DFT results

Calculations on Cs4Cu2SbBi (space group Amm2) with N12 (remark: doubtful) yield a mean electronic relative permittivity of 7.357 and a long-wavelength refractive index (mean over directions) of 2.712.

With DFT-PBEsol, we obtain for Ba3CaTe4 (space group Cmmm) (-2% biaxial strain in the (001) plane) (remark: doubtful) a mean electronic relative permittivity of 6.616 and a long-wavelength refractive index (mean over directions) of 2.572.